[r2SCAN meta-GGA] YMn2Si2C (P4/mmm): shear modulus = 95.2 GPa, Young's modulus E = 228 GPa, Poisson's ratio ν = 0.19, mass per unit volume = 5.37 g/cm3, modulus of hydrostatic compression = 124 GPa, A^U = 0.09